1. Mg4O5Zn [Immm]: rigid-ion Morse (force field) bulk modulus 172 GPa